DFT results

zirconium(II) chloride (P-1, #2) | r²SCAN+rVV10 shifted to the HSE06 gap | theoretical absorption edge offset above E_g 0.05 eV | threshold energy for direct absorption of 10 per micrometer 1.10 eV | direct contribution to the absorption coefficient at 589 nm 3.4 per μm | limiting efficiency of a 0.5-micrometre-thick solar cell based on the direct absorption spectrum 29.5 %